Computed values

With r2SCAN, we obtain for LaMgSn6 in #123 a field gradient Vzz (La) of 3.25 ×10²¹ V/m², a field gradient's asymmetry (La) of 0.00, a quadrupole coupling size (La) of 16.2 MHz, a highest NQR line (La) of 3.47 MHz and a field gradient Vzz (Mg) of 0.03 ×10²¹ V/m².
With r2SCAN, we obtain for Ti3GaN in #221 a field gradient Vzz (Ti) of -9.61 ×10²¹ V/m², a field gradient's asymmetry (Ti) of 0.00, a quadrupole coupling size (Ti) of 57.4 MHz, a highest NQR line (Ti) of 12.3 MHz, a field gradient Vzz (Ga) of 0.00 ×10²¹ V/m² and a field gradient Vzz (N) of 0.00 ×10²¹ V/m².
With r2SCAN, we obtain for La2PdZn in #11 a field gradient Vzz (Pd) of 9.38 ×10²¹ V/m², a field gradient's asymmetry (Pd) of 0.90, a quadrupole coupling size (Pd) of 150 MHz, a highest NQR line (Pd) of 40.2 MHz, a field gradient Vzz (Zn) of 4.24 ×10²¹ V/m² and a field gradient's asymmetry (Zn) of 0.28.
Calculations on ZrFeCo in #74 with r2SCAN yield a field gradient Vzz (Zr) of 2.02 ×10²¹ V/m², a field gradient's asymmetry (Zr) of 0.54, a quadrupole coupling size (Zr) of 8.60 MHz, a highest NQR line (Zr) of 2.45 MHz, a field gradient Vzz (Fe) of -3.64 ×10²¹ V/m² and a field gradient's asymmetry (Fe) of 0.03.
With r2SCAN+rVV10, we obtain for RaSrTe2 in #166 a field gradient Vzz (Ra) of -4.64 ×10²¹ V/m², a field gradient's asymmetry (Ra) of 0.00, a field gradient Vzz (Sr) of 0.75 ×10²¹ V/m², a field gradient's asymmetry (Sr) of 0.00, a quadrupole coupling size (Sr) of 5.56 MHz and a highest NQR line (Sr) of 0.927 MHz.
Calculations on RaBAsO5 in #152 with r2SCAN yield a field gradient Vzz (Ra) of -24.0 ×10²¹ V/m², a field gradient's asymmetry (Ra) of 0.27, a field gradient Vzz (B) of -0.75 ×10²¹ V/m², a field gradient's asymmetry (B) of 0.74, a quadrupole coupling size (B) of 0.738 MHz and a highest NQR line (B) of 0.401 MHz.
Calculations on Sc4TiPd5 in P4/mmm with r2SCAN yield a field gradient Vzz (Ti) of -0.60 ×10²¹ V/m², a field gradient's asymmetry (Ti) of 0.00, a quadrupole coupling size (Ti) of 3.60 MHz and a highest NQR line (Ti) of 0.770 MHz.
With r2SCAN+rVV10, we obtain for Al3AsSe3 in #8 a field gradient Vzz (As) of 2.78 ×10²¹ V/m², a field gradient's asymmetry (As) of 0.94, a quadrupole coupling size (As) of 20.9 MHz and a highest NQR line (As) of 11.9 MHz.